formula  symmetry  system  functional  formation energy per atom [eV atom⁻¹]
PdRh₃Fe₄  P4/mmm  -  DFT-r2SCAN  -0.2
Pt₂Pd₂Ni  I4/mmm  -  DFT-r2SCAN  -0.1
TlSnCl₃ (thallium tin trichloride)  R3̄  -  r²SCAN+rVV10  -1.2
InTi₆Sb  Pm3̄  -  DFT-r2SCAN  -0.3
LaScGe2O7  C2  -  DFT-r2SCAN  -2.8
Tl₂NaAsI₆  R3  -  r²SCAN+rVV10  -0.6
MoCrP₂  P3̄m1  superlattice with 3/3 periodicity  DFT-PBEsol  -0.6
UHg₂Rb₂I₆  C2/m  -  r²SCAN+rVV10  -1.0
GaMn₂Li₂Te₅  P2₁  -  DFT-r2SCAN  -0.7
PdNb₆W  I4/mmm  -  DFT-HSE06  -0.1
Ge₂TeSe  R3m  -  r²SCAN+rVV10  -0.1
AlCo₂Nb₂  Immm  -  DFT-PBEsol  -0.3